DFT results

Q: What does r2SCAN+rVV10 give for ML MoS2 supported on NbN (100)?
A: The work of separation without relaxation is 1.26 J/m^2, the interfacial spacing is 2.76 Å, the WF of the contact is 3.22 eV and the vacuum-level shift ΔE_vac upon sheet adsorption is 1.26 eV.

Task: estimate the r2SCAN+SOC result for FeNbP2 (Pnma, No. 62).
Answer: anisotropy constant K 0.33 MJ/m³, magneto-crystalline anisotropy energy E_MCA 0.11 meV per magnetic atom, magnetocrystalline anisotropy field μ₀H_A 2.1 T, magnetic hardness parameter √(K/(μ₀M_s²)) 1.67, theoretical (BH)_max 29 kJ/m³ and spin magnetisation 0.38 T

Task: estimate the r²SCAN result for Al3Pt4PdY2 (P-4m2, No. 115).
Answer: average volume of yttrium atoms by Bader partitioning 15.2 Å³, average volume of palladium atoms by Bader partitioning 20.0 Å³, average volume of platinum atoms by Bader partitioning 27.7 Å³ and average volume of aluminum atoms by Bader partitioning 7.2 Å³

Task: estimate the r²SCAN result for zinc at the magnesium position in MnMgRb2F6 (P4/mmm, No. 123) (site fraction 1/4) (remark: not the ground state).
Answer: substitutional energy 3.61 eV

Q: What does r2SCAN+U give for WInO2 (C2/m, No. 12)?
A: The mean on-site interatomic force constant (IFC) for In is 70 N/m, the mean on-site interatomic force constant (IFC) for W is 357 N/m and the mean on-site interatomic force constant (IFC) for O is 168 N/m.

Q: What does PBEsol+DMFT give for ZnPd2Co (P4mm, No. 99) (+1.5% (001) biaxial strain)?
A: The highest long-lived on-site d-electron moment in the paramagnetic (PM) phase is 1.537 μ_B and the highest instantaneous on-site magnetic moment of the d electrons is 1.799 μ_B.

Q: What does r²SCAN give for Mg5ZnO6 (C2/m) (at 300 K)?
A: The κ_L along a is 19 W/(m·K), the lattice thermal conductivity along [010] is 18 W/(m·K) and the phonon thermal conductivity parallel to c is 18 W/(m·K).

Task: estimate the r²SCAN result for SnIr5Ca2Si2 (P4/mbm, No. 127).
Answer: Ca 3d contribution to N(E_F) in states per eV per Ca atom 0.10, Ir 5d contribution to N(E_F) in states per eV per Ir atom 0.24, Sn 5s contribution to N(E_F) in states per eV per Sn atom 0.056, Sn 5p contribution to N(E_F) in states per eV per Sn atom 0.19 and Si 3p contribution to N(E_F) in states per eV per Si atom 0.085